First-principles data

Crystal & Symmetry & Theory & Theoretical band gap [eV] \\
\hline
bismuth orthovanadate & #5 & HSE & 4.3 \\
Sc$_{2}$MnO$_{4}$ & #227 & HSE & 4.6 \\